Mg₂TiAu₃ (space group P4/mmm) was studied in PBEsol+DMFT, where its electronic heat capacity coefficient γ equals 18.462 mJ/(mol K²). A film with its surfaces parallel to the (110) planes of RhPt₄ (≈9-Å-thick layer, film plane {210} in the underlying cubic frame) was studied in PBEsol+DMFT, where its electronic heat capacity coefficient γ equals 24.625 mJ/(mol K²). Within PBEsol+DMFT, PdPt₃ (space group I4/mmm) (lattice fixed to that of PdCu₃) is found to have an electronic heat capacity coefficient γ of 12.608 mJ/(mol K²). Within PBEsol+DMFT, Mg₄NiRhPt₂Sb₄ (space group I222) is found to have an electronic heat capacity coefficient γ of 16.21 mJ/(mol K²). Within PBEsol+DMFT, Ta4NbC4 (space group I4/m) is found to have an electronic heat capacity coefficient γ of 7.371 mJ/(mol K²). hcp Co was studied in PBEsol+DMFT, where its electronic heat capacity coefficient γ equals 12.55 mJ/(mol K²). Experiment gives it a Sommerfeld coefficient of 4.5 mJ/(mol K²). Ti₄CoAu₃ (space group P4/mmm) was studied in PBEsol+DMFT, where its electronic heat capacity coefficient γ equals 41.264 mJ/(mol K²). Ti₄BN₃ (space group Pm-3m) (lattice fixed to that of Hf₄BN₃) was studied in PBEsol+DMFT, where its electronic heat capacity coefficient γ equals 10.920 mJ/(mol K²).